tetragonal ThAlCN [P4/nmm] by r²SCAN+rVV10 -> unit cell volume 121.0 Å³, number of atoms in the cell 8
monoclinic BiTeSe [C2/m] by PET-OMAD-S (machine-learned potential) -> volume of the unit cell (Z = 4) 356.0 Å³
La2ScInO6 [Fm-3m] by DFT (PBE) -> volume of the conventional unit cell 561.2 Å³, number of formula units Z 4, volume per atom 14.03 Å³
orthorhombic Cr2S3 [Pbcn] by DFT (PBE) -> volume of the conventional unit cell (20 atoms) 331.0 Å³
BaSrCuO3 [C2/m] by r²SCAN+U -> cell volume V (Z = 4) 377.5 Å³
tetragonal CaIn2Pb [P4/mmm] by HSE06 hybrid DFT -> cell volume 109.3 Å³, number of atoms in the cell 4, volume per atom 27.33 Å³
tetragonal Pb2FeTaO6 [P4/mmm] by DFT (PBEsol) (remark: not the ground state) -> volume of the unit cell 125.4 Å³, number of formula units Z 1
Lu3YO6 [Ia-3] by HSE06 hybrid DFT -> conventional cell volume 1138 Å³, number of atoms in the cell 80
monoclinic LiEu2Si3 [C2/m] by r2SCAN meta-GGA -> unit cell volume (24 atoms) 521.0 Å³
monoclinic Cu2HgGeS2Te2 [C2] by DFT (PBEsol) -> unit-cell volume 374.5 Å³, number of formula units Z 2
monoclinic Ge2MoS7 [P2] by r²SCAN+rVV10 -> unit-cell volume 1373 Å³, number of formula units Z 6, volume per atom 22.89 Å³
Mn2PdAu [Pmmm] by r2SCAN meta-GGA -> unit-cell volume 62.76 Å³, number of formula units Z 1
trigonal SrZn2F6 [P-31m] by SOGGA -> unit cell volume 127.2 Å³, number of formula units Z 1, volume per atom 14.13 Å³
rhombohedral ZrMo4VN6 [R3] by r²SCAN+SOC -> cell volume (hexagonal axes) 362.6 Å³, number of formula units Z 3
KH [Fm-3m] by B3LYP -> unit cell volume 186.0 Å³, number of formula units Z 4
B2 RhMn by SOGGA11 -> cell volume 28.51 Å³, number of atoms in the cell 2